1. SnAs2 [Pnnm], spin-orbit: if heavy: Eliashberg theory (on r2SCAN's linear response, with PBEsol's spin-orbit correction) clean-limit coherence length (r2SCAN, with any SOC correction) 1884 nm, λ⟨ω²⟩ (r2SCAN, with any SOC correction) 102 meV²